Calculated properties

Q: What does DFT (r2SCAN) give for Y2HfP3 [P-3m1, trigonal]?
A: The shear modulus is 75.8 GPa, the elastic modulus is 185 GPa, the Poisson ratio (ν) is 0.22, the D_calc is 5.94 g/cm³, the inverse volume compressibility is 109 GPa and the universal elastic anisotropy (A_U) is 0.54.

Task: estimate the DFT (r2SCAN) result for Ba3Ca4Au4 [Immm, orthorhombic].
Answer: shear modulus 9.6 GPa, elastic modulus 26.0 GPa, Poisson ratio (ν) 0.36, D_calc 6.20 g/cm³, inverse volume compressibility 30.9 GPa and universal elastic anisotropy (A_U) 0.59